gadolinium orthoferrite (GdFeO3)
functional: DFT-PBE
Gd spin moment: 6.79 μ_B
Fe spin moment: 3.54 μ_B